| crystal | symmetry | system | functional | remark | result | experimental value |
|---|---|---|---|---|---|---|
| GeSi7C2 | R3m | at 2 GPa | DFT-PBEsol | - | lowest optical phonon frequency at Γ (imaginary shown as negative) 71.85 1/cm | - |
| C7H9NO2S | P1 | at 2 GPa | r²SCAN+D3(BJ) | - | lowest optical phonon frequency at Γ (imaginary shown as negative) 47.69 1/cm | - |
| AsCu₃Te₄ | I4̄2m, tetragonal | - | DFT-PBEsol | metallic, and in good metals electrons carry most of the heat; the lattice part leaves out scattering by electrons, so may be too high | lowest optical phonon frequency at Γ (imaginary shown as negative) 53.37 1/cm; lattice thermal conductivity at 300 K, averaged over x, y and z 6.094 W/m-K; phonon thermal conductivity κph in the plane normal to c at 300 K 6.377 W/m-K; c-axis phonon thermal conductivity κph at T = 300 K 5.529 W/m-K; mean κ_lat of the monoisotopic crystal at T = 300 K 6.200 W/m-K | AsCu3Te4 (phase not stated): thermal conductivity 5.9 W/(m K) (300 K) |
| MoCu4 | R-3m | on the lattice of MoPd4 | DFT (r2SCAN) | - | lowest optical phonon frequency at Γ (imaginary shown as negative) 48.12 1/cm | - |
| Bi₂CdSi | I4̄2d, tetragonal | uniaxially strained by -1% along [100] | DFT (r2SCAN) | - | lowest optical phonon frequency at Γ (imaginary shown as negative) 16.61 1/cm | - |
| AgHg2AlS4 | I-42m | - | PET-OMat-S+D3(BJ) (machine-learned potential) | - | lowest optical phonon frequency at Γ (imaginary shown as negative) 25.10 1/cm | - |
| ZrTiBr8 | P2 | - | HSE06+D3 | - | lowest optical phonon frequency at Γ (imaginary shown as negative) 24.04 1/cm | - |
| Ag₂CaTe₂ | P3̄m1, trigonal | - | PET-OMAD-S+D3(BJ) (machine-learned potential) | - | lowest optical phonon frequency at Γ (imaginary shown as negative) 48.55 1/cm | - |
| rock-salt GaTe | Fm3̄m, cubic | +6.75% [001]/[110] shear strain | DFT (r2SCAN) | - | lowest optical phonon frequency at Γ (imaginary shown as negative) 54.44 1/cm | - |
| LaYRu2Ge2Si4 | Amm2 | - | DFT (r2SCAN) | - | lowest optical phonon frequency at Γ (imaginary shown as negative) 91.75 1/cm | - |
| Sc2PBi | P63/mmc | +0.5% biaxial strain in the (11-20) plane | DFT (r2SCAN) | - | lowest optical phonon frequency at Γ (imaginary shown as negative) 57.61 1/cm | - |
| In3Ga2N5 | I-4m2 | - | PET-OMAD-S (machine-learned potential) | - | lowest optical phonon frequency at Γ (imaginary shown as negative) 80.78 1/cm; lattice thermal conductivity at 300 K, averaged over x, y and z 58.37 W/m-K; phonon thermal conductivity κph in the plane normal to c at 300 K 68.45 W/m-K; mean κ_lat of the monoisotopic crystal at T = 300 K 60.42 W/m-K | - |
| PTa | I4₁md, tetragonal | uniaxially strained by -0.8% along [110] | SG4 | - | lowest optical phonon frequency at Γ (imaginary shown as negative) 145.5 1/cm | - |
| AuCsF₆ | R3̄, rhombohedral | - | r²SCAN+D3(BJ)-ATM | - | lowest optical phonon frequency at Γ (imaginary shown as negative) 68.95 1/cm; mean electronic dielectric constant ε∞ 2.476; orientationally averaged refractive index in the long-wavelength limit 1.574; birefringence n∥ − n⊥ relative to the optic axis 0.013 | - |
| AsCa₂SiZn₂ | P6̄m2, hexagonal | - | PET-OMAD-S (machine-learned potential) | - | lowest optical phonon frequency at Γ (imaginary shown as negative) -40.51 1/cm | - |
| ordered Ni₂Ge₀.₅Si₀.₅ | P4/mmm, tetragonal | - | MACE-MPA-0 (machine-learned potential) | doubtful: it relaxed to a cell whose proportions differ from the given one's by over 8% | lowest optical phonon frequency at Γ (imaginary shown as negative) 108.8 1/cm | - |